| formula | space group | case | theory | γ [mJ/(mol K²)] |
|---|---|---|---|---|
| LaLuCo2Si2 | Imma | - | PBEsol+DMFT | 6.084 |
| Pd8AgAu | P2/m | - | PBEsol+DMFT | 47.22 |
| TaCrN | P4/nmm | in the unit cell of ZrCrN | PBEsol+DMFT | 4.014 |
| ordered Ta0.25Nb0.75B | Cm | - | PBEsol+DMFT | 1.294 |